First-principles data

crystal, space group, method, result
NiGaAlO₄, Imma, r2SCAN+U, average second-order on-site IFC of Ni atoms 276 N/m; average second-order on-site IFC of Ga atoms 337 N/m; average second-order on-site IFC of Al atoms 296 N/m; average second-order on-site IFC of O atoms 261 N/m
Sc₂O₃ (scandia), R-3c, r²SCAN, average second-order on-site IFC of Sc atoms 257 N/m; average second-order on-site IFC of O atoms 186 N/m
MoNiP₈, P-31c, r²SCAN, average second-order on-site IFC of Mo atoms 172 N/m; average second-order on-site IFC of Ni atoms 220 N/m; average second-order on-site IFC of P atoms 200 N/m
SiOF₂, P2₁, r2SCAN+rVV10, average second-order on-site IFC of Si atoms 850 N/m; average second-order on-site IFC of O atoms 440 N/m; average second-order on-site IFC of F atoms 240 N/m